Calculations on SnP2 in Pa-3 with r²SCAN yield a conventional cell volume (12 atoms) of 252.8 Å³. With PBEsol, we obtain for trigonal Sr5Ta2Nb2O15 in No. 164 a conventional cell volume of 315.3 Å³, a number of formula units Z of 1 and a volume per atom of 13.14 Å³.